First-principles data

compound & symmetry & case & method & remark & result \\
\hline
Sr4BiI5 & C2/m & O on Bi's site, in the growth that favours it most & r²SCAN+rVV10 with HSE06 band edges & - & formation energy (charge +1, Fermi level at VBM) 0.64 eV; formation energy (charge 0, Fermi level at VBM) 1.41 eV; formation energy (charge -1, Fermi level at VBM) 3.30 eV \\
In2Si2O7 & C2/m & O vacancy, site 2c at 0 0 0.5, in the growth that favours it most & r²SCAN with HSE06 band edges & further charges may be stable & formation energy (charge +2, Fermi level at VBM) -5.04 eV; formation energy (charge 0, Fermi level at VBM) 2.41 eV \\
Cu$_{6}$BaGe$_{2}$S$_{8}$ & Pbcm, orthorhombic & point defect Gd$_{Cu}$, lattice site 8e (0.44, 0.59, 0.55), growth environment where the defect forms most readily & r²SCAN with HSE06 band edges & further charges may be stable & formation energy (charge +1, Fermi level at VBM) 1.40 eV; formation energy (charge 0, Fermi level at VBM) 2.44 eV; formation energy (charge -1, Fermi level at VBM) 4.32 eV; formation energy (charge -2, Fermi level at VBM) 5.93 eV \\
Hf2TeS6 & C2/m & Te on Hf's site, in the growth that favours it most & r²SCAN+rVV10 with HSE06 band edges & further charges may be stable & formation energy (charge +1, Fermi level at VBM) 0.31 eV; formation energy (charge 0, Fermi level at VBM) 0.15 eV \\
Mg$_{2}$SrS$_{3}$ & P$\bar{3}$m1, trigonal & point defect S$_{i}$, at the chemical potential limit most favorable to the defect & r²SCAN with HSE06 band edges & - & formation energy (charge +2, Fermi level at VBM) 0.34 eV; formation energy (charge +1, Fermi level at VBM) 0.40 eV; formation energy (charge 0, Fermi level at VBM) 0.95 eV; formation energy (charge -2, Fermi level at VBM) 8.64 eV \\
DyOF & R-3m & Tm on Dy's site, in the growth that favours it most & r²SCAN with HSE06 band edges & further charges may be stable & formation energy (charge 0, Fermi level at VBM) 0.06 eV \\
Sb2S3 & C2/m & P on S's site, site 4i at 0.15 0 0.17, in the growth that favours it most & r²SCAN+rVV10 with HSE06 band edges & - & formation energy (charge +1, Fermi level at VBM) 0.79 eV; formation energy (charge 0, Fermi level at VBM) 1.51 eV; formation energy (charge -1, Fermi level at VBM) 1.61 eV \\
Be$_{2}$MgTe$_{3}$ & Cc, monoclinic & point defect I$_{Te}$, Wyckoff position 4a at (0.36, 0.4, 0.1), chemical potentials most favourable to the defect & r²SCAN+rVV10 with HSE06 band edges & - & formation energy (charge +1, Fermi level at VBM) -0.28 eV; formation energy (charge 0, Fermi level at VBM) 2.06 eV; formation energy (charge -1, Fermi level at VBM) 4.51 eV \\